| Formula | Symmetry | Theory | Cell volume V (hexagonal axes) [Å³] | Number of formula units Z |
|---|---|---|---|---|
| ilmenite-type ZnTiO3 | R-3 | DFT (PBEsol) | 307.9 | 6 |